Within r²SCAN, CuGa2SeS3 (P1) is found to have a log moment slope with log volume of 2.96 and a hydrostatic bulk modulus of 36.8 GPa. Sc7C2Sb3 (Cmmm) was studied in r²SCAN, where its log moment slope with log volume equals 1.14 and its hydrostatic bulk modulus equals 81.4 GPa. LuMn4Al8 (I4/mmm) was studied in r²SCAN, where its log moment slope with log volume equals 1.52 and its hydrostatic bulk modulus equals 97.5 GPa. LaCoGaN (P4/nmm) was studied in r²SCAN, where its log moment slope with log volume equals 16.4 and its hydrostatic bulk modulus equals 117 GPa. Within r²SCAN, La5Au2Zn (I4/mcm) is found to have a log moment slope with log volume of 5.51 and a hydrostatic bulk modulus of 37.2 GPa. Within r²SCAN, Sc2Mg3Zr (P4/mmm) is found to have a log moment slope with log volume of 0.98 and a hydrostatic bulk modulus of 58.3 GPa. TiTa5Mo4 (P4/mmm) was studied in r²SCAN, where its log moment slope with log volume equals 10.5 and its hydrostatic bulk modulus equals 207 GPa. TiCoRhSn (F-43m) was studied in r²SCAN, where its log moment slope with log volume equals 0.24 and its hydrostatic bulk modulus equals 180 GPa.